cubic MgAgSn (space group F4̄3m, no. 216); DFT (PBEsol); volume of the unit cell 267.3 Å³; number of atoms in the cell 12
orthorhombic V₃Cr₂W₃ (space group Fmmm, no. 69); DFT (PBEsol); volume of the conventional unit cell (32 atoms) 436.6 Å³
trigonal Sn₃Se₄Te₂ (space group P3̄m1, no. 164); SCAN+rVV10; unit cell volume (Z = 1) 254.4 Å³
α-NaOH; DFT-LDA; unit cell volume 114.0 Å³; number of atoms in the cell 12; volume per atom 9.498 Å³
trigonal MgLaPt₂Zn₂ (space group P3̄m1, no. 164); SevenNet-0 (machine-learned potential); unit-cell volume (6 atoms) 117.1 Å³; volume per atom 19.52 Å³
rhombohedral Sr₂CuGe (space group R3m, no. 160); r2SCAN meta-GGA; cell volume (hexagonal axes) 396.3 Å³; number of atoms in the cell 12
trigonal ScNi₃Ga₂ (space group P3̄m1, no. 164); r2SCAN meta-GGA; conventional cell volume (Z = 1) 80.76 Å³
monoclinic CsAuGa (space group P2₁/c, no. 14); r2SCAN meta-GGA; volume of the unit cell (12 atoms) 469.4 Å³